Computed values

CsCl-type cobalt monosilicide(111) surface, outermost layer half a plane of Co, subsurface Si / DFT-r2SCAN / on-site magnetic moment μ of the outermost Co atoms 0.10 Bohr magnetons
L10 MnIr(101) surface (P4/mmm), outermost layer MnIr, subsurface MnIr / DFT-r2SCAN / on-site magnetic moment μ of the outermost Mn atoms 3.88 Bohr magnetons